Within HSE, monoclinic CsKAgSb (P21/m) is found to have a d_min(Cs–first shell) of 3.811 Å and a longest Cs bond length in the first coordination shell of 4.250 Å.